Calculations on Li$_{4}$AlNbO$_{6}$ (lithium aluminum niobium oxide) (space group C2) with r2SCAN shifted to the HSE06 gap yield a 589 nm index of refraction with vibration direction nearly normal to (001) of 1.90, a refractive index at 589 nm for light polarized along b of 1.97 and an index of refraction at 589 nm along a principal axis tilted 3° from a of 1.98.
With r2SCAN shifted to the HSE06 gap, we obtain for Cs$_{2}$Zn$_{3}$NpF$_{12}$ (cesium zinc neptunium fluoride) (space group R-3m) an index of refraction at 589 nm for light polarized perpendicular to the c-axis of 1.49 and a real part of the refractive index for E ∥ c at 589 nm of 1.47.